1. tetragonal ordered Cu3Ge0.75Si0.25 in P4/mmm, tetragonal: r²SCAN E_above_hull 41 meV atom⁻¹, cohesive energy 3.92 eV atom⁻¹, electronic density of states at the Fermi level N(EF) 0.31 per eV per atom, bare Sommerfeld coefficient 2.92 mJ/(mol K²), mass density 8.58 g/cm^3